Calculated properties

MgMnSe$_2$ (No. 115) by r²SCAN+DMFT at 600 K with no U on the anions -> optical absorption edge of the insulator at α = 5 μm⁻¹ from dynamical mean-field theory 3.4 eV, DMFT solar absorptance of a 200 nm film 9.8 %, α(633 nm) from DMFT 0.0 per μm, reflectance at a wavelength of 633 nm from dynamical mean-field theory 15 %, paramagnetic band gap in the DMFT optical calculation 2.3 eV